Simulation summary

| Compound | Space group | Theory | CIE 1976 lightness | Colour parameter a* | CIE 1976 b* coordinate | CIELAB chroma |
|---|---|---|---|---|---|---|
| NbRhAs | Pnma | r2SCAN | 77 | 1 | 1 | 1 |
| SrAu<sub>2</sub>ZnAl | I-4m2, no. 119 | r2SCAN | 87 | -4 | 1 | 4 |